formula, symmetry, case, lab value, theory, remark, result
C14H12O8S4, #2, "+2% (001) biaxial strain, out-of-plane dimension fixed", -, rVV10, -, directional harmonic mean hole mass ⟨1/m_h*⟩⁻¹ 2.308 m₀
Ti8Ir, I4/mmm, -, -, PET-MAD-S 1.6 (machine-learned potential), -, average volume per atom 17 A^3/atom
NaO2Cl, C2/c, "(110) surface, 12.9 Å film", -, HISS, -, calculated smallest valence-to-conduction band gap at the same k-point 5.322 eV
CaPd4As3 (calcium palladium arsenide), #123, -, -, r2SCAN meta-GGA, -, average volume per atom 18 A^3/atom
Ge2Ga2S5, P-3m1, -, -, HSE12s, -, calculated energy gap 0.0 eV
Ba2Ag(PO4)2, #12, -, -, r2SCAN meta-GGA, -, n-type DOS effective mass 6.3 m₀; electron effective density of states (Nc) at 300 K 4e+20 cm^-3; gap to the next-higher conduction band in the same spin channel 3.23 eV; m_h* 4.1 m₀; m_dh* 6.0 m₀; VB effective density of states at 300 K 3.7e+20 cm^-3
Cs3RhF6 (cesium rhodium fluoride), #225, -, -, optB88-vdW, -, calculated smallest valence-to-conduction band gap at the same k-point 2.193 eV
MnSc2S4, C2/m, at 300 K, -, r2SCAN meta-GGA, -, cubic force at classical thermal amplitudes (% of harmonic) 18; percent of heat-carrying phonon scattering due to four-phonon processes 8; off-diagonal contribution to lattice thermal conductivity in percent 7
amorphous Si52H28N20 at 2.289 g/cm³, -, -, -, r2SCAN meta-GGA, a learned potential made the glass, low-frequency dielectric constant 10.914
ordered In0.125Ga0.375Al0.5As, #160, -, -, DFT (PBEsol), -, C13 35.38 GPa; C33 136.6 GPa; C44 33.59 GPa; polycrystalline Poisson's ratio ν (Hill average) 0.264; estimated Vickers hardness (empirical correlation) 5.804 GPa; polycrystalline longitudinal elastic wave velocity v_l 5.117 km s⁻¹
La2Zn3NiAl2 intermetallic, #156, -, -, PET-OMat-S (machine-learned potential), -, bulk modulus 66 GPa
Ba2ZrTiO6, Fm-3m, -, -, PBE0, -, calculated smallest valence-to-conduction band gap at the same k-point 4.637 eV
Zn2SiO4, Pbam, -, Zn2SiO4 (R-3): formation enthalpy = -1636.7 kJ/mol (298 K), r2SCAN+rVV10, -, ΔE_f -2.2 eV atom⁻¹
Mg3Ti4(PO4)6, #2, -, -, r2SCAN+U, -, elastic stiffness C44 70.8 GPa; elastic stiffness C55 53.4 GPa; elastic stiffness C66 52.7 GPa; elastic stiffness C14 -6.5 GPa; elastic stiffness C15 -12.5 GPa; elastic stiffness C16 5.5 GPa
Cd2SeTe, Pmn21, -, -, r2SCAN meta-GGA, -, a-axis length 4.497 Å; unit cell dimension b 8.994 Å; lattice parameter c 6.316 Å; D_calc 5.608 g/cm^3; avg. NN distance r_NN 2.703 Å; minimum distance between any two atoms 2.660 Å
Ni5Ir, C2/m, -, -, r2SCAN meta-GGA, -, log-log slope of magnetic moment versus volume 0.68; bulk modulus B 237 GPa
Ni3SnN, Pm-3m, "+3% biaxial strain in the (111) plane, other dimensions held", -, optB88-vdW, -, DOS within ~0.2 eV of E_F 0.934 states/eV per atom; ΔE vs. the undeformed cell 24.04 meV per atom; mean in-plane normal stress in the tension-positive convention 9.036 GPa
half-Heusler ZrCoSb, -, -, "Young's modulus = 207 GPa (half-Heusler, polycrystal, PEM)", r2SCAN meta-GGA, -, shear modulus G 86 GPa; Young's modulus E 216 GPa
B3PAsSb, #156, P = 2 GPa, -, evGW@r2SCAN, -, calculated energy gap 1.1 eV
NaScV2O7 (sodium scandium vanadium oxide), #5, -, -, r2SCAN meta-GGA, -, m_e* (8° from [100]) 1.8 m₀; m_e* (8° from c*) 2.9 m₀; electron effective mass m_e* along the b direction 16 m₀
Ag2ZnIn2S5, Cm, "Li on Zn's site, in the growth that favours it most", -, r2SCAN with HSE06 band edges, -, midgap formation energy 0.06 eV
Tl2Pb2Te3, C2/m, -, -, r2SCAN shifted to the HSE06 gap + spin-orbit coupling, -, index of refraction at 30° to the a-axis for a wavelength of 589 nm 4.82; n at 589 nm along the indicatrix axis 31° from the crystallographic c axis 4.15; refractive index at 589 nm for light polarized along b 5.06
Li3Zn3Ti6O16 (lithium zinc titanium oxide), #4, (100) slab, -, r2SCAN meta-GGA, -, surface energy per unit area 1.1 J/m^2
Ni4In2RhSbO12, #146, -, -, r2SCAN meta-GGA, -, D_calc 6.81 g/cm^3; cohesion energy 4.58 eV atom⁻¹; D(E_F) 0.185 per eV per atom